Simulation summary

Crystal  Space group  Theory  Result
Ca3Mn(SO4)2(OH)6·3H2O  P63/mmc  r2SCAN+U  Ca root mean square displacement (1D RMSD) at 0 K 0.050 Å; Mn root mean square displacement (1D RMSD) at 0 K 0.038 Å; H root mean square displacement (1D RMSD) at 0 K 0.141 Å; S root mean square displacement (1D RMSD) at 0 K 0.043 Å; O root mean square displacement (1D RMSD) at 0 K 0.066 Å
LiClO4·3H2O  P6_3mc  r2SCAN+rVV10  Li root mean square displacement (1D RMSD) at 0 K 0.089 Å; H root mean square displacement (1D RMSD) at 0 K 0.158 Å; Cl root mean square displacement (1D RMSD) at 0 K 0.050 Å; O root mean square displacement (1D RMSD) at 0 K 0.074 Å
Pt5ZnP  P4/mmm  DFT-r2SCAN  Pt root mean square displacement (1D RMSD) at 0 K 0.030 Å; Zn root mean square displacement (1D RMSD) at 0 K 0.046 Å; P root mean square displacement (1D RMSD) at 0 K 0.045 Å
Al3Zr4  P6/mmm  DFT-r2SCAN  Zr root mean square displacement (1D RMSD) at 0 K 0.036 Å; Al root mean square displacement (1D RMSD) at 0 K 0.051 Å